Simulation summary

Calculations on CrMn2GaN in P4/mmm with DFT-LDA (remark: other calculations of this phase find no net moment) yield a magnetic moment of 2.06 μB/formula unit.
With GGA-PBEsol, we obtain for Gd2AgZn in P4/mmm (remark: another spin order may be lower) a magnetic moment of 14.62 μB/formula unit.
With r²SCAN, we obtain for Ca$_{7}$Mg$_{2}$Te$_{4}$Se$_{5}$ in R-3m a magnetic moment of 0.00 μB/formula unit.
Calculations on Zr2PCl2 in P-3m1 with r2SCAN+D4 yield a magnetic moment of 0.00 μB/formula unit.
Calculations on TlInNpCl$_{6}$ in P4$_{2}$nm with r2SCAN+rVV10 yield a magnetic moment of 0.00 μB/formula unit.
Calculations on CeSeBr in P4/nmm with GGA-PBEsol (remark: another spin order may be lower) yield a magnetic moment of 0.96 μB/formula unit.
Calculations on Rb$_{2}$K$_{2}$Al$_{3}$F$_{13}$ in P2/m with r2SCAN+rVV10 yield a magnetic moment of 0.00 μB/formula unit.
Calculations on CaNpCl$_{6}$ in C2/m with r2SCAN+rVV10 yield a magnetic moment of 0.00 μB/formula unit.
Calculations on Zn$_{3}$PrBi$_{2}$ in P-3m1 with TASK (remark: another spin order may be lower) yield a magnetic moment of 2.57 μB/formula unit.
Calculations on HfFeCoNi in Pmm2 with r²SCAN (remark: another spin order may be lower) yield a magnetic moment of 3.90 μB/formula unit.
Calculations on Rb2SrBr4 in Cmce with r²SCAN yield a magnetic moment of 0.00 μB/formula unit.
Calculations on Ti$_{2}$Rh$_{6}$H in Fm-3m with r²SCAN yield a magnetic moment of 0.00 μB/formula unit.
With r²SCAN, we obtain for PbSn(BO3)2 in R-3 a magnetic moment of 0.00 μB/formula unit.
With r²SCAN, we obtain for Ce$_{3}$B$_{10}$C$_{4}$ in Amm2 a magnetic moment of 3.14 μB/formula unit.
Calculations on BaAgCuTe$_{2}$ in Pnma with HSE06+D3 yield a magnetic moment of 0.00 μB/formula unit.
Calculations on Zr2SnO6 in C2/m with r2SCAN+rVV10 yield a magnetic moment of 0.00 μB/formula unit.